formula; functional; vibrational entropy S_vib at T = 50 K [J/(mol K)]; vibrational entropy S_vib at T = 100 K [J/(mol K)]; vibrational entropy S_vib at T = 200 K [J/(mol K)]; vibrational entropy S_vib at T = 298 K [J/(mol K)]; vibrational entropy S_vib at T = 600 K [J/(mol K)]; vibrational entropy S_vib at T = 1000 K [J/(mol K)]; experiment
LiNbO3-type TiNiO₃; r2SCAN+U; 2.0; 14.0; 49.5; 83.0; 157.0; 218.0; TiNiO3 (R-3): standard entropy = 85.8 J/(mol K) (298 K)